Computed values

With r2SCAN, we obtain for F6 Ir1 Sc1 (R-3, rhombohedral) a binding energy per atom relative to free atoms (SOC included) of 4.85 eV per atom.
With r2SCAN+rVV10, we obtain for C₁₈H₃₆Cl₄N₈O₆Pt (P-1, triclinic) a binding energy per atom relative to free atoms (SOC included) of 4.22 eV per atom.
With r2SCAN+rVV10, we obtain for F2 Hf1 O6 P2 (P-3m1, trigonal) a binding energy per atom relative to free atoms (SOC included) of 5.94 eV per atom.
With r2SCAN, we obtain for O8 P2 Pt1 Rb1 (P-3, trigonal) a binding energy per atom relative to free atoms (SOC included) of 4.75 eV per atom.
With r2SCAN+rVV10, we obtain for C₁₂H₃₄Cl₂N₄O₂P₂Pt (P-1, triclinic) a binding energy per atom relative to free atoms (SOC included) of 4.06 eV per atom.
Calculations on Al1 Na1 O4 Pt1 (Imma, orthorhombic) with r2SCAN yield a binding energy per atom relative to free atoms (SOC included) of 4.93 eV per atom.
With r2SCAN, we obtain for Li2PtCl4 (P4/mmm) a binding energy per atom relative to free atoms (SOC included) of 3.19 eV per atom.
With r2SCAN+rVV10, we obtain for C₁₈H₃₀Cl₂O₂P₂PtS₂ (P-1, triclinic) a binding energy per atom relative to free atoms (SOC included) of 4.39 eV per atom.